DFT results

compound & symmetry & case & functional & remark & result \\
\hline
tetragonal Ga$_{2}$MgSiAs$_{4}$ & I$\bar{4}$2m & - & DFT-HSE06 & with a line 87% as strong at 394 cm⁻¹ & wavenumber of the most intense infrared band calculated with HSE06 249 1/cm \\
MgCo2Sn2 & Pmmn & - & DFT-r2SCAN & - & Co 3d contribution to N(E$_{F}$) in states per eV per Co atom 0.96; Sn 5s contribution to N(E$_{F}$) in states per eV per Sn atom 0.031; Sn 5p contribution to N(E$_{F}$) in states per eV per Sn atom 0.25 \\
monoclinic calcium aluminum tantalum oxide CaAlTaO$_{5}$ & P2$_{1}$/c & - & DFT-r2SCAN & - & mean Ca Bader volume 12.5 Å3; mean Al Bader volume 3.5 Å3; mean Ta Bader volume 8.8 Å3; mean O Bader volume 15.2 Å3 \\
Cs3Ca2Cl7 & I4/mmm & - & DFT-r2SCAN & - & ΔH$_{f}$ -2.57 eV/atom \\
Ba3O2 & I41md & - & DFT-r2SCAN & - & total magnetic moment per atom 0.00 μ_B/atom \\
18H-SiC & - & - & DFT-r2SCAN & - & Si 3p orbital occupancy per atom 2.0; C 2p orbital occupancy per atom 3.8; normalized first moment of the occupied C 2p projected density of states about the VBM -3.69 eV \\
hexagonal sodium rhenium oxide Na$_{2}$ReO$_{3}$ & P6$_{3}$/mcm & - & r2SCAN+SOC & - & magnitude of the valence-band spin splitting 0.00 meV; spin-splitting coefficient α$_{VB}$ 0.00 eV Å; conduction-band spin splitting 0.00 meV; conduction-band spin-splitting coefficient α 0.00 eV Å \\
cubic uranium rhodium antimonide U$_{3}$Rh$_{3}$Sb$_{4}$ & I$\bar{4}$3d & - & DFT-r2SCAN & - & largest local spin moment inside an integration sphere 2.13 μ_B; mean spin-splitting energy over the uppermost 1 eV of the occupied bands 0.011 eV; average spin splitting within 1 eV above the conduction band minimum 0.017 eV; largest transport spin polarization 0.0 %; E(best non-AM order) − E(best AM order) 3.7 meV per magnetic atom \\
triclinic sodium gadolinium chloride NaGdCl$_{4}$ & P$\bar{1}$ & - & r2SCAN+rVV10 & - & total magnetic moment per atom 0.00 μ_B/atom \\
orthorhombic AlRb$_{2}$H$_{2}$F$_{3}$ & Cmmm & - & r2SCAN shifted to the HSE06 gap & - & RI at 589 nm (along a) 1.47; b-axis refractive index at 589 nm 1.46; c-axis refractive index at 589 nm 1.46 \\
monoclinic lead copper oxide PbCu$_{2}$O$_{2}$ & C2/c & temperature: 300 & Boltzmann equation in PET-MAD, on a structure that the potential relaxed and DFT didn't & - & average phonon thermal conductivity at 300 K from Boltzmann transport with an ML potential 3.09 W/m·K; MLIP-BTE lattice thermal conductivity κ$_{L}$ in the best-conducting direction at 300 K 3.77 W/m·K; lowest directional lattice thermal conductivity at 300 K from the Boltzmann transport equation with a machine-learning interatomic potential 2.62 W/m·K; highest-to-lowest directional ratio of lattice thermal conductivity κ$_{l}$ at 300 K obtained by solving the BTE with a machine learning potential (MLP) 1.44; average isotopically pure lattice thermal conductivity at 300 K (BTE, machine-learning potential) 3.11 W/m·K; mean frequency-normalised phonon linewidth at 300 K from MLIP-based Boltzmann transport 2.04 % \\
triclinic KMnP$_{2}$O$_{8}$ & P$\bar{1}$ & - & r2SCAN+U & - & electron m* at 11° relative to [01$\bar{1}$] 0.89 m_e; effective electron mass at 23° to the a direction 1.7 m_e; effective electron mass at 31° to the b* axis 14 m_e \\
HfS$_{2}$/phosphorene vdW heterojunction & - & - & r2SCAN+rVV10 with HSE06 band edges & this method failed a lab check: barrier for holes & valence band lineup (phosphorene measured from HfS$_{2}$) 1.40 eV \\
cubic LaCu$_{5}$ intermetallic & F$\bar{4}$3m & - & DFT-r2SCAN & - & EFG tensor eigenvalue V$_{zz}$ for La 0.00 ×10²¹ V/m² \\
BaSrGe3 & Cmmm & - & DFT-r2SCAN & - & density of states at the Fermi level 0.23 per eV per atom \\
LaPtCl & R-3m & - & r2SCAN+rVV10 & - & cohesive energy E$_{c}$ including the spin-orbit interaction 5.51 eV/atom \\